compound & symmetry & theory & result \\
\hline
Pt3Rb2Se4 & Fmmm & PBEsol & lowest zone-center optical phonon frequency (negative if imaginary) 48.19 cm⁻¹ \\
BiCoP2O8 & P-3m1 & r2SCAN+U shifted to the HSE06 gap & calculated excess of the optical onset over the energy gap 0.09 eV; energy at which direct absorption first reaches 10 per micrometre 2.52 eV; coefficient of direct absorption for 589 nm light 0.00 per μm; η_max of an ideal 0.5 μm thick solar cell (direct transitions only) 14.7 % \\